First-principles data

Task: estimate the DFT-r2SCAN result for tetragonal Ag8LaZn4 in I4/mmm.
Answer: net magnetic moment μ 0.00 Bohr magnetons per atom

Task: estimate the DFT-r2SCAN result for tetragonal Mo4Zn5 in I4/mmm.
Answer: ⟨ε_2^inter⟩ (800–2500 nm) 35

Task: estimate the r2SCAN shifted to the HSE06 gap result for tetragonal AsLi2NPu in I4/mcm.
Answer: calculated optical absorption onset relative to E_g 0.04 eV, direct absorption edge (α = 10 μm⁻¹) 1.27 eV, absorption coefficient at 589 nm from direct transitions 23 per μm and ideal solar conversion efficiency of a 0.5 micron thick PV cell without phonon-assisted absorption 23.3 %

Task: estimate the r2SCAN+D3(BJ)-ATM result for tetragonal F4H2KRb in I422 (at 8 GPa) (remark: without LO-TO splitting).
Answer: highest phonon wavenumber at q = 0 (without LO–TO splitting) 1546 1/cm

Task: estimate the r2SCAN+rVV10 with dielectric-dependent hybrid r2SCAN band edges result for zinc selenide (100)/zinc tin phosphide (100), coincidence cell 2 (remark: not checked against measurements).
Answer: valence band lineup (ZnSe measured from ZnSnP2) -0.44 eV and conduction band lineup (ZnSe measured from ZnSnP2) 0.53 eV

Q: What does DFT-r2SCAN give for orthorhombic GeLa2Pt8 in Amm2?
A: The average QTAIM atomic volume of La is 20.1 Å³, the average QTAIM atomic volume of Pt is 19.5 Å³ and the average QTAIM atomic volume of Ge is 13.5 Å³.

Task: estimate the DFT-r2SCAN result for Ti3CoPd2 in P4/mmm.
Answer: m(Co) 1.46 Bohr magnetons

Task: estimate the r2SCAN+rVV10 with HSE06 band edges result for Ag2BaGeS4 (100)/thallium antimony telluride (0001).
Answer: valence band lineup (Ag2BaGeS4 measured from TlSbTe2) -1.11 eV

Task: estimate the DFT-r2SCAN result for orthorhombic FeLa2Mg4Pt in Amm2.
Answer: average Bader charge of La 1.09 e, average Bader charge of Mg 1.00 e, average Bader charge of Fe -2.92 e and average Bader charge of Pt -3.24 e

Q: What does DFT-r2SCAN give for tetragonal InNi6Si in P4/mmm?
A: The number of electrons in occupied 3p states per Si atom is 3.0 and the Si 3p-band center vs. E_F (occupied states) is -5.07 eV.

Q: What does r2SCAN+rVV10 give for Y3Ge4 (001)/1T'-MoTe2 (001)?
A: The interface separation energy is 0.85 J/m², the minimum interfacial distance is 2.96 Å and the Φ(Y3Ge4) − Φ(MoTe2) is -1.69 eV.

Q: What does r2SCAN with HSE06 band edges give for S-site F (FS) in orthorhombic CuErS2 in Pnma (site 4c at 0.3 0.25 0.26)?
A: The E_ZPL (hole capture, initial charge -1) is 2.13 eV, the E_rel (h⁺ capture at q = -1) is 0.69 eV, the mean phonon energy ħω for hole capture at q = -1 is 24 meV, the lower bound on the HR factor for hole capture at charge -1 is 29.1, the classical energy barrier for hole capture by multiphonon emission at charge -1 is 0.74 eV and the peak emission energy E_em for hole capture at charge -1 (if radiative) is 1.43 eV.

Q: What does r2SCAN+U give for cubic Cu3F12HgRb4 in Im-3m?
A: The bandgap calculated with spin–orbit coupling (SOC) is 1.19 eV.

Q: What does r2SCAN+rVV10 give for trigonal Ag2BaC2O6 in P-3 (remark: has imaginary modes)?
A: The minimum phonon frequency (negative if imaginary) is -34 1/cm, the highest phonon frequency ω_max is 1490 1/cm and the ω_LO,max at Γ is 1490 1/cm.

Task: estimate the r2SCAN+rVV10 result for monoclinic C4H12CoN2O6S2 in P21/c.
Answer: G 13.5 GPa, Young modulus 33.9 GPa, Poisson's coefficient ν 0.25, crystallographic density D_x 2.17 g/cm^3, bulk modulus 21.9 GPa and elastic anisotropy index Aᵁ 1.1

Q: What does DFT-r2SCAN give for the Ir 4f core level of LaIr2As2 in P4/nmm (reference: iridium, in space group 225)?
A: The binding energy below the Fermi energy is 60.23 eV, the chemical shift of the core level is -0.57 eV, the initial-state contribution to the core-level shift is -0.74 eV and the relaxation contribution to the binding energy shift is 0.17 eV.